ReSi₁₅N₃₂ (space group R3̄) by DFT (r2SCAN) -> net magnetic moment 0.00 μB/formula unit
Y₃Au₇Si₄ (space group C2/m) by DFT (r2SCAN) -> net magnetic moment 0.00 μB/formula unit
CdSbAs (space group R3m) by r2SCAN+rVV10 -> net magnetic moment 0.00 μB/formula unit
Y2BiI (space group P4/mmm) by DFT (r2SCAN) -> net magnetic moment 0.00 μB/formula unit